Computed values

PbNbO3 (space group Pm-3m) by MACE-MPA-0 (machine-learned potential) -> bulk modulus K 176 GPa
cubic Ca₃Ag₄Al₄ (space group I-43m) by r2SCAN (remark: metallic, and in good metals electrons carry most of the heat) -> bulk-to-shear modulus ratio 3.56, longitudinal speed of sound 4.38 km/s, shear wave velocity 1.98 km/s, mean acoustic wave velocity 2.23 km/s, Debye temperature 235 K, theoretical minimum κL 0.58 W m⁻¹ K⁻¹
monoclinic La₂SiO₅ (space group P2₁/c), (10-1) surface plane, outermost layer O, subsurface 2 O and La by r2SCAN -> calculated surface band gap 4.78 eV
hexagonal Mn₅FeGe₃ (space group P6₃/mcm) by r2SCAN -> volume 14 Å³ per atom
tetragonal La₅Pt₂Sn (space group I4/mcm) by r2SCAN -> volume 30 Å³ per atom
LaPt6Ga4 (space group P-6m2) by r2SCAN -> hyperbolic bandwidth 0.00 eV, mean imaginary part of the interband dielectric function from 800 to 2500 nm 28
PdP2 (space group C2/c), P migration by the interstitial mechanism, path: the easiest by r2SCAN on a learned potential's paths -> migration energy 0.97 eV
orthorhombic Mg₂Cd₂HgSe₅ (space group Imm2) by r2SCAN -> static εr 10
tetragonal YCoSiN (space group P4/nmm) by r2SCAN (remark: metallic, and in good metals electrons carry most of the heat) -> bulk-to-shear modulus ratio 2.04, longitudinal speed of sound 6.99 km/s, shear wave velocity 3.81 km/s, mean acoustic wave velocity 4.25 km/s, Debye temperature 531 K, theoretical minimum κL 1.4 W m⁻¹ K⁻¹
tetragonal Ba₂Au₄AlGe₃ (space group P-4m2) by r2SCAN -> shear modulus 33.5 GPa, Young's modulus of elasticity 87.2 GPa, Poisson's coefficient ν 0.30, density 9.59 g/cc, incompressibility K 73.1 GPa, A^U 0.50
monoclinic Li₄PtTiO₆ (space group C2) by r2SCAN shifted to the HSE06 gap -> refractive index along c* at a wavelength of 589 nm 2.13, index of refraction for b-polarized light (589 nm) 2.29, refractive index along the a axis at 589 nm 2.30
monoclinic C₆H₁₄Bi₂I₈N₂O₄S₂ (space group P2₁) by r2SCAN+rVV10 -> mean Bader atomic volume of nitrogen 12.4 Å3, mean Bader atomic volume of hydrogen 4.2 Å3, mean Bader atomic volume of bismuth 24.8 Å3, mean Bader atomic volume of carbon 6.8 Å3, mean Bader atomic volume of oxygen 17.4 Å3, mean Bader atomic volume of sulfur 25.5 Å3
K2LuIrO6 (space group Fm-3m) by r2SCAN -> logarithmic derivative of the magnetic moment with respect to volume 0.65, incompressibility K 137 GPa
monoclinic Y₆GaTe₃Se₂ (space group C2/m), temperature: 300, mass of: Se, mass: 300.0 by Boltzmann equation in r2SCAN+rVV10, with Se's mass set to 300 -> mean relative phonon linewidth at room temperature (BTE, r2SCAN, one element's mass changed) 0.75 %, off-diagonal share of the phonon thermal conductivity at room temperature from r2SCAN Boltzmann transport with one atomic species assigned a different mass 3.46 %, four-phonon contribution to the total scattering rate of heat-carrying phonons at room temperature with one element's mass modified (BTE, r2SCAN) 7.5 %, phonon mean free path at 50% cumulative lattice thermal conductivity at room temperature (BTE, r2SCAN, one element's mass changed) 58.5 nm
monoclinic SnV₂Cl₆ (space group C2/m) by r2SCAN+U+rVV10 -> electron occupation of the 5s subshell per tin atom 2.0, centroid of the occupied Sn 5s PDOS (E_VBM = 0) -5.53 eV, electron occupation of the 5p subshell per tin atom 1.3, electron occupation of the 3d subshell per vanadium atom 3.6, centroid of the occupied V 3d PDOS (E_VBM = 0) -1.10 eV, electron occupation of the 3p subshell per chlorine atom 5.5
monoclinic RbAgRuCl₆ (space group C2) by r2SCAN+rVV10 shifted to the HSE06 gap -> calculated absorption onset relative to the band gap 0.05 eV, direct-transition absorption onset at α = 10 × 10⁴ cm⁻¹ 1.60 eV, direct-transition absorption coefficient α(589 nm) 4.4 per μm, ideal solar cell efficiency for a 0.5 μm thick absorber with direct absorption only 30.9 %